Calculated properties

ordered Ga2S2Se0.5Te0.5 (C2/m), at 12 gigapascals; HSE06; calculated band gap: 0.00 eV
AgScV2O7 (C2), holes in the valence band; HSE06 + SOC; Seebeck coefficient at 900 K (doping 1e+18 per cm³): 756 μV/K; Seebeck coefficient at 900 K (doping 1e+19 per cm³): 558 μV/K; Seebeck coefficient at 900 K (doping 1e+20 per cm³): 359 μV/K; Seebeck coefficient at 900 K (doping 1e+21 per cm³): 163 μV/K
Rh3Zn2Ga (P-3m1); r2SCAN; field gradient Vzz (Ga): -0.26 ×10²¹ V/m²; field gradient's asymmetry (Ga): 0.00; quadrupole coupling size (Ga): 1.07 MHz; highest NQR line (Ga): 0.534 MHz
P-3m1 BaMg2As2(0001) on top of Pnma LaYO3(110); r²SCAN+rVV10; work of separation: 1.30 J/m²; shortest distance across: 1.93 Å; interface dipole: 1.53 eV